crystal & symmetry & theory & remark & result \\
\hline
Ba1 Ge1 Pd1 & P213, no. 198 & PET-OMat-S (machine-learned potential) & - & volume of the conventional unit cell 326.6 Å³; number of formula units Z 4 \\
U2Mn3Si & P63/mmc & PBEsol & doubtful & volume of the conventional unit cell (Z = 2) 170.0 Å³ \\
As2 Cl3 Hg3 Tl1 & Pbcm, no. 57 & r2SCAN+rVV10 & - & cell volume V (Z = 4) 943.2 Å³ \\
CSiGe2 & Pmm2 & r2SCAN & - & unit-cell volume (4 atoms) 63.69 Å³; volume per atom 15.92 Å³ \\
Au3Zn & Pm-3m & MACE-MPA-0 (machine-learned potential) & - & volume of the unit cell (4 atoms) 68.68 Å³ \\
Al1 Ni5 & Cmmm, no. 65 & PBEsol & - & cell volume (Z = 2) 128.4 Å³ \\
Sr8Y4CuW3O24 & P-1 & HSE06 & - & cell volume V 554.0 Å³; number of atoms in the cell 40 \\
Al3 Au1 Pr1 & I4mm, no. 107 & HSE06 & - & cell volume 203.4 Å³; number of atoms in the cell 10 \\
S5 Se1 Zr3 & R3, no. 146 & r2SCAN+D3(BJ) & - & unit cell volume (hexagonal axes, Z = 3) 628.1 Å³; volume per atom 23.26 Å³ \\
CsKMg2As2 & P4mm & r2SCAN & - & cell volume 177.3 Å³; number of formula units Z 1 \\
Cu1 Ru1 Sc2 & Fm-3m, no. 225 & PET-OMat-S (machine-learned potential) & - & volume of the unit cell (Z = 4) 269.3 Å³ \\
B2 YZn & Pm-3m, no. 221 & PET-OMat-S (machine-learned potential) & - & unit cell volume (2 atoms) 45.84 Å³ \\
LaTiO3 (lanthanum titanium trioxide) & P63/mmc, no. 194 & SevenNet-0 (machine-learned potential) & - & cell volume (Z = 2) 145.6 Å³ \\
Al1 Hf1 Ir1 Ru1 & F-43m, no. 216 & LDA & - & unit cell volume (Z = 4) 235.8 Å³ \\
C2 Nb1 Ta1 & P63/mmc, no. 194 & r2SCAN & - & volume of the unit cell 89.12 Å³; number of formula units Z 2 \\
Ag3 Co1 & Cmmm, no. 65 & PBEsol & - & volume of the conventional unit cell (Z = 2) 122.6 Å³; volume per atom 15.32 Å³ \\